Computed values

## Ga3ZnZr3 (space group C2/m)
r2SCAN results
elastic constant C11: 242 GPa
elastic constant C12: 78.2 GPa
elastic constant C13: 51.8 GPa
elastic constant C22: 187 GPa
elastic constant C23: 98.4 GPa
elastic constant C33: 212 GPa

## FeZr3 (space group P4/mmm), Zn substituting for Fe, 1 in every 8 substituted
PBEsol+DMFT results
maximum dynamically screened moment of a d shell in the paramagnetic state: 0.620 μ_B
largest instantaneous d-shell magnetic moment: 1.794 μ_B

## Rh2VMn (space group P4/mmm), 3/3 SL
PBEsol+DMFT results
remark: not the ground state
computed band-gap energy: 0.00 eV

## Al10Os2Yb (space group Cmcm)
r2SCAN results
elastic constant C44: 79.2 GPa
elastic constant C55: 69.4 GPa
elastic constant C66: 61.9 GPa

## a-La2O3, Pt in an interstitial position
HSE06 results
remark: this method failed its lab check; a learned potential made the glass
site-to-site spread (1σ) of the (+2/0) transition level above the valence band maximum: 0.17 eV

## PdCa4O6 (space group R-3c), temp. 300 K
r2SCAN results
single-grain lattice thermal conductivity κ_l (a axis, 100 nm grain): 2.9 W m-1 K-1
phonon thermal conductivity in the b direction inside one 100 nm grain: 2.9 W m-1 K-1
c-axis κ_ph within one 100 nm crystallite: 4.4 W m-1 K-1

## GaInCu2Te2Se2 (space group P1)
HISS results
computed minimum direct band gap: 1.611 eV
harmonic mean of the directional hole effective masses: 0.272 m_e

## NbO(AsO4) (space group P4/n), holes
r2SCAN + SOC results
S at carrier concentration 1e+18 cm⁻³ and T = 600 K: 830 μV/K
S at carrier concentration 1e+19 cm⁻³ and T = 600 K: 631 μV/K
S at carrier concentration 1e+20 cm⁻³ and T = 600 K: 433 μV/K
S at carrier concentration 1e+21 cm⁻³ and T = 600 K: 236 μV/K